{"compound": "monoclinic Hf2Ti3NbN6", "space_group": "#8", "method": "GGA-PBEsol", "unit cell volume [Å³]": 246.3, "number of formula units Z": 2}
{"compound": "orthorhombic scandium oxyhydroxide", "space_group": "#36", "method": "r2SCAN+rVV10", "unit cell volume [Å³]": 167.8, "number of formula units Z": 4}
{"compound": "cubic Mo12NiPtGa2", "space_group": "#202", "method": "SevenNet-0 (machine-learned potential)", "unit cell volume [Å³]": 985.2, "number of formula units Z": 4}
{"compound": "fcc silver", "method": "GGA-PBE", "unit cell volume (4 atoms) [Å³]": 71.85, "volume per atom [Å³]": 17.96}
{"compound": "monoclinic GaIn3As2BiSb", "space_group": "#8", "method": "r²SCAN", "unit cell volume [Å³]": 494.6, "number of atoms in the cell": 16, "volume per atom [Å³]": 30.91}
{"compound": "rhombohedral CB4Cl6O", "space_group": "#160", "method": "HSE06+D3(BJ)", "unit cell volume (hexagonal axes, 36 atoms) [Å³]": 779.5}
{"compound": "As3Se2S", "space_group": "P-3m1", "method": "GGA-PBEsol", "unit cell volume (6 atoms) [Å³]": 119.8}
{"compound": "cubic BaSnO3", "space_group": "Pm-3m", "method": "LDA", "unit cell volume (5 atoms) [Å³]": 67.91, "volume per atom [Å³]": 13.58}
{"compound": "tetragonal Pt5GaBi", "space_group": "#123", "method": "r²SCAN", "unit cell volume (Z = 1) [Å³]": 119.5, "volume per atom [Å³]": 17.07}
{"compound": "monoclinic Ba2CuSi2O7", "space_group": "#15", "method": "r2SCAN+U", "unit cell volume (Z = 4) [Å³]": 721.4}
{"compound": "D022 titanium trialuminide", "method": "LDA", "unit cell volume (8 atoms) [Å³]": 120.0, "volume per atom [Å³]": 15.00}
{"compound": "α-diniobium carbide", "space_group": "#62", "method": "HSE", "unit cell volume [Å³]": 166.1, "number of formula units Z": 4}
{"compound": "tetragonal HfTaRh6", "space_group": "#123", "method": "BLYP", "unit cell volume (8 atoms) [Å³]": 125.9, "volume per atom [Å³]": 15.74}
{"compound": "Ag3CuCl4", "space_group": "I-42m", "method": "PET-OMat-S (machine-learned potential)", "unit cell volume (Z = 2) [Å³]": 406.2}
{"compound": "triclinic YBr2Cl", "space_group": "#1", "method": "LDA", "unit cell volume (Z = 2) [Å³]": 242.6}
{"compound": "fluorite-type PtAl2", "space_group": "Fm-3m", "method": "PET-OMat-S (machine-learned potential)", "unit cell volume [Å³]": 211.5, "number of atoms in the cell": 12, "volume per atom [Å³]": 17.63}
{"compound": "monoclinic BiMnSe2I", "space_group": "#12", "method": "r²SCAN", "unit cell volume [Å³]": 563.8, "number of formula units Z": 4, "volume per atom [Å³]": 28.19}
{"compound": "tetragonal Mg3Sc4Rh", "space_group": "#123", "method": "PET-OMat-S (machine-learned potential)", "unit cell volume (Z = 1) [Å³]": 175.4, "volume per atom [Å³]": 21.92}
{"compound": "orthorhombic Li7Ba2NiN4", "space_group": "#44", "method": "r²SCAN", "unit cell volume (28 atoms) [Å³]": 404.0, "volume per atom [Å³]": 14.43}
{"compound": "rhombohedral Pb3PtS7Te", "space_group": "#160", "method": "MS-PBEl", "unit cell volume (hexagonal axes, 36 atoms) [Å³]": 1003, "volume per atom [Å³]": 27.85}
{"compound": "tetragonal CdSn3", "space_group": "#139", "method": "MACE-MPA-0 (machine-learned potential)", "unit cell volume (8 atoms) [Å³]": 213.8, "volume per atom [Å³]": 26.72}
{"compound": "rhombohedral SbI3", "space_group": "R-3", "method": "rev-vdW-DF2", "unit cell volume (hexagonal axes) [Å³]": 998.4, "number of formula units Z": 6}
{"compound": "rhombohedral Rb2Sn2O3", "space_group": "#166", "method": "SevenNet-0 (machine-learned potential)", "unit cell volume (hexagonal axes, 21 atoms) [Å³]": 523.1}
{"compound": "WP2", "space_group": "C2/m", "method": "SG4", "unit cell volume (12 atoms) [Å³]": 172.0}